{"compound": "Fe2CoGe", "space_group": "F-43m", "system": "Ga substituting for Co, 1 in 8", "method": "r2SCAN meta-GGA", "remark": "doubtful: it includes the strain energy of another functional's geometry", "substitution energy [eV]": 1.17}
{"compound": "tetradymite-type Sb2SeTe2", "system": "Si atom occupying a Te lattice site, 1 out of 14", "method": "LAK", "remark": "doubtful: it includes the strain energy of another functional's geometry", "substitution energy [eV]": 2.24}
{"compound": "cubic AuNi4Hf", "space_group": "F-43m", "system": "Co atom occupying a Ni lattice site, 1 out of 16", "method": "DFT (PBEsol)", "substitution energy [eV]": 0.48}
{"compound": "TaNbV2N4", "space_group": "P-6m2", "system": "C substituting for N (next to 3 Ta and 3 V), 1 in 16", "method": "vdW-DF-cx", "remark": "doubtful: it includes the strain energy of another functional's geometry", "substitution energy [eV]": 1.86}
{"compound": "orthorhombic Mo3Nb2Ta", "space_group": "Cmmm", "system": "Hf atom occupying a Mo lattice site (next to 4 Mo and 4 Nb), 1 out of 12", "method": "r2SCAN meta-GGA", "substitution energy [eV]": 0.46}
{"compound": "rhombohedral Zr2Be17", "space_group": "R-3m", "system": "Ti atom occupying a Zr lattice site, 1 out of 4", "method": "DFT (PBEsol)", "substitution energy [eV]": 0.55}
{"compound": "CuAu-type InCuS2", "system": "Pb atom occupying an In lattice site, 1 out of 8", "method": "PET-OMAD-S (machine-learned potential)", "substitution energy [eV]": 1.14}
{"compound": "orthorhombic ordered Ga0.25Al0.75As0.75Sb0.25", "space_group": "Amm2", "system": "Sn atom occupying an Al lattice site (next to 2 As and 2 Sb), 1 out of 12", "method": "PET-OMat-S (machine-learned potential)", "substitution energy [eV]": 0.86}
{"compound": "Mn5Si3-type Ti5Si3", "system": "W atom occupying a Si lattice site, 1 out of 12", "method": "r²SCAN+D3(BJ)-ATM", "substitution energy [eV]": 3.53}
{"compound": "CdHgSSe", "space_group": "Pm", "system": "Sb substituting for Cd (site 1 of 2), 1 in 8", "method": "r²SCAN+rVV10", "substitution energy [eV]": 2.58}
{"compound": "trigonal ZnCd5S4Te2", "space_group": "P3m1", "system": "Br atom occupying a Te lattice site (site 2 of 2), 1 out of 8", "method": "vdW-DF3-opt1", "remark": "doubtful: it includes the strain energy of another functional's geometry", "substitution energy [eV]": -0.46}
{"compound": "monoclinic Cu8YMg3", "space_group": "Cm", "system": "Ni atom occupying a Cu lattice site (site 1 of 4), 1 out of 24", "method": "PET-OMat-S (machine-learned potential)", "substitution energy [eV]": -0.17}